## RbPb2PuO6 (rubidium lead plutonium oxide) in R3
r2SCAN results
net magnetic moment: 0.00 μB/formula unit

## YGa in Cmcm
vdW-DF-cx results
total spin moment: 0.00 μB/formula unit

## GaAl3P4 (gallium aluminum phosphide) in Cm
r2SCAN+rVV10 results
net magnetic moment: 0.00 μB/formula unit

## ZnCl2 in Pbcn
r2SCAN results
magnetic moment: 0.00 μB/formula unit